Simulation summary

NbO$_{24}$P$_{6}$Sb$_{3}$ [R3] was studied in DFT (r2SCAN), where its powder SHG coefficient equals 0.91 pm/V, its maximum SHG coefficient d for parallel pump and harmonic polarizations equals 1.62 pm/V and its nonlinear optical Miller delta δ$_{M}$ equals 0.085 pm/V.
Within DFT (r2SCAN), NaSbP2S6 [P21] is found to have a powder SHG coefficient of 18.7 pm/V, a maximum SHG coefficient d for parallel pump and harmonic polarizations of 39.4 pm/V and a nonlinear optical Miller delta δ$_{M}$ of 0.213 pm/V.
Within DFT (r2SCAN), FOP [P2$_{1}$] is found to have a powder SHG coefficient of 2.57 pm/V, a maximum SHG coefficient d for parallel pump and harmonic polarizations of 4.45 pm/V and a nonlinear optical Miller delta δ$_{M}$ of 0.533 pm/V.
Within DFT (r2SCAN), defect chalcopyrite mercury gallium telluride [I$\bar{4}$] is found to have a powder SHG coefficient of 120 pm/V, a maximum SHG coefficient d for parallel pump and harmonic polarizations of 164 pm/V and a nonlinear optical Miller delta δ$_{M}$ of 0.163 pm/V.
Within DFT (r2SCAN), CaO$_{4}$Sr [C2] is found to have a powder SHG coefficient of 1.57 pm/V, a maximum SHG coefficient d for parallel pump and harmonic polarizations of 2.79 pm/V and a nonlinear optical Miller delta δ$_{M}$ of 0.161 pm/V.
CsMgAsO4·6H2O [F-43m] was studied in DFT (r2SCAN), where its powder SHG coefficient equals 0.74 pm/V, its maximum SHG coefficient d for parallel pump and harmonic polarizations equals 1.01 pm/V, its RI equals 1.517 and its nonlinear optical Miller delta δ$_{M}$ equals 0.336 pm/V.
α-aluminum arsenate was studied in DFT (r2SCAN), where its powder SHG coefficient equals 0.56 pm/V, its maximum SHG coefficient d for parallel pump and harmonic polarizations equals 0.82 pm/V and its nonlinear optical Miller delta δ$_{M}$ equals 0.148 pm/V.
Ag2AlBSe4 [I-4] was studied in DFT (r2SCAN), where its powder SHG coefficient equals 14.1 pm/V, its maximum SHG coefficient d for parallel pump and harmonic polarizations equals 19.3 pm/V and its nonlinear optical Miller delta δ$_{M}$ equals 0.065 pm/V.
Within DFT (r2SCAN), magnesium zinc sulfide (Mg$_{2}$ZnS$_{3}$) [Cc] is found to have a powder SHG coefficient of 2.75 pm/V, a maximum SHG coefficient d for parallel pump and harmonic polarizations of 4.07 pm/V and a nonlinear optical Miller delta δ$_{M}$ of 0.081 pm/V.
lutetium copper sulfide (LuCuS$_{2}$) [P3m1] was studied in DFT (r2SCAN), where its powder SHG coefficient equals 19.4 pm/V, its maximum SHG coefficient d for parallel pump and harmonic polarizations equals 46.9 pm/V and its nonlinear optical Miller delta δ$_{M}$ equals 0.065 pm/V.
Within DFT (r2SCAN), copper titanium telluride (Cu$_{4}$TiTe$_{4}$) [I$\bar{4}$2m] is found to have a powder SHG coefficient of 125 pm/V, a maximum SHG coefficient d for parallel pump and harmonic polarizations of 170 pm/V and a nonlinear optical Miller delta δ$_{M}$ of 0.098 pm/V.
Sr2YInS5 [Cmc21] was studied in DFT (r2SCAN), where its powder SHG coefficient equals 5.24 pm/V, its maximum SHG coefficient d for parallel pump and harmonic polarizations equals 8.97 pm/V and its nonlinear optical Miller delta δ$_{M}$ equals 0.058 pm/V.
lutetium yttrium oxide (Lu$_{7}$YO$_{12}$) [I2$_{1}$2$_{1}$2$_{1}$] was studied in DFT (r2SCAN), where its powder SHG coefficient equals 0.12 pm/V, its maximum SHG coefficient d for parallel pump and harmonic polarizations equals 0.16 pm/V and its nonlinear optical Miller delta δ$_{M}$ equals 0.005 pm/V.
Within DFT (r2SCAN), bazirite (barium zirconium silicate) is found to have a powder SHG coefficient of 0.35 pm/V, a maximum SHG coefficient d for parallel pump and harmonic polarizations of 0.51 pm/V and a nonlinear optical Miller delta δ$_{M}$ of 0.054 pm/V.
Ge$_{2}$N$_{2}$O [Cmc2$_{1}$] was studied in DFT (r2SCAN), where its powder SHG coefficient equals 2.71 pm/V, its maximum SHG coefficient d for parallel pump and harmonic polarizations equals 5.61 pm/V and its nonlinear optical Miller delta δ$_{M}$ equals 0.119 pm/V.
O$_{7}$STe$_{2}$ [Pmn2$_{1}$] was studied in DFT (r2SCAN), where its powder SHG coefficient equals 2.91 pm/V, its maximum SHG coefficient d for parallel pump and harmonic polarizations equals 4.86 pm/V and its nonlinear optical Miller delta δ$_{M}$ equals 0.127 pm/V.